YAgCr₂O₈ (yttrium silver chromium oxide) (I4̄) was studied in r2SCAN, where its electron Frohlich coupling equals 2.65, its electron polaron binding equals 127 meV, its electron polaron mass equals 3.2 m_e, its hole Frohlich coupling equals 5.15, its hole polaron binding equals 257 meV and its mean longitudinal polar phonon equals 46 meV. ordered CoAlSi₀.₅Ge₀.₅ (P4mm) (1 + 1 superlattice) was studied in PBEsol (remark: doubtful), where its density of states within about 0.4 eV of the Fermi level equals 0.537 states/eV per atom, its largest spin moment on one atom equals 0.000 μB and its spin polarisation near the Fermi level equals 8.63 %. The point defect Vac_O in ordered Hf₀.₂₅Zr₀.₇₅O₂ (I4̄2m) (site 8i at 0.25 0.25 0.1, in the growth that favours it most) was studied in r2SCAN with HSE06 band edges (remark: further charges may be stable), where its formation energy with Fermi level at valence band top (charge +2) equals -8.13 eV, its formation energy with Fermi level at valence band top (charge +1) equals -3.55 eV and its formation energy with Fermi level at valence band top (charge 0) equals 0.90 eV. a SrWO₄(001)/Si₃Ge(110) [diamond structure (100)] stack was studied in r2SCAN+rVV10, where its shortest distance across equals 1.73 Å and its interface dipole equals -1.67 eV. CsNiPu₂S₄ (cesium nickel plutonium sulfide) (Cmcm) was studied in r2SCAN, where its sizes of spin moments (with spin-orbit coupling, Ni) equals 0.84 μB, its sizes of spin moments (with spin-orbit coupling, Pu) equals 4.53 μB and its net spin moment (with spin-orbit coupling) equals 8.72 μB per formula unit. In₂Al₄O₉ (indium aluminum oxide) (P3̄c1) was studied in r2SCAN, where its electrons per atom (filled shells, O 2p) equals 5.1 and its band centre from the valence band top (filled shells, O 2p) equals -2.38 eV. Within r2SCAN, defect chalcopyrite CdAl₂S₄ is found to have a static dielectric constant of 8. Within evGW0@r2SCAN, ordered Mg₀.₂₅Zn₀.₇₅S₀.₂₅Te₀.₇₅ (Amm2) (+1% uniaxial strain along [100]) is found to have a computed band gap of 1.8 eV. HfNbGaC (hafnium niobium gallium carbide) (P3̄m1) was studied in MS-PBEl, where its formation energy equals -0.7 eV per atom. intermetallic Ni₂CuZn₃ (P4/mmm) was studied in r2SCAN, where its mean Bader charge (Ni) equals -0.24 e, its mean Bader charge (Cu) equals -0.14 e and its mean Bader charge (Zn) equals 0.21 e. Within r2SCAN, AgSb(PO4)2 (P-3) is found to have a mean Bader basin volume (Ag) of 21.1 Å³, a mean Bader basin volume (Sb) of 8.4 Å³, a mean Bader basin volume (P) of 2.8 Å³ and a mean Bader basin volume (O) of 14.5 Å³. Within r2SCAN, intermetallic Sr₃Ag₂Al₉ (Immm) is found to have a states at the Fermi level of 0.22 per eV per atom. SrZnAsH (P4/nmm) was studied in r2SCAN, where its field gradient Vzz (H) equals -0.019 ×10²¹ V/m², its field gradient's asymmetry (H) equals 0.00, its quadrupole coupling size (H) equals 0.0013 MHz and its highest NQR line (H) equals 0.001 MHz. Within r2SCAN, a (110) slab of Li₂IrAs (lithium iridium arsenide) (F4̄3m) is found to have a surface energy of 0.3 J/m². Within r2SCAN+rVV10, Al-Si-O-N glass (cation ratio Al:Si = 65:35, N/(N+O) = 0.2) (remark: a learned potential made the glass) is found to have a harmonic heat capacity (100 K) of 0.217 J/(g K), a harmonic heat capacity (150 K) of 0.384 J/(g K), a harmonic heat capacity (200 K) of 0.533 J/(g K), a harmonic heat capacity (250 K) of 0.658 J/(g K), a harmonic heat capacity (300 K) of 0.759 J/(g K) and a harmonic heat capacity (400 K) of 0.904 J/(g K). Within PBEsol0, ordered Cs₂Zn₀.₅Cd₀.₅SbH (Pm) (-1% uniaxial strain along [001]) is found to have a computed band gap of 2.6 eV.